First-principles data

With DFT (r2SCAN), we obtain for a neutral vacancy on the titanium sublattice in hexagonal titanium diboride (24-atom host supercell) a mean outward shift of the defect site's first shell of neighbours of -0.002 Å and a largest shift of a host atom of 0.013 Å.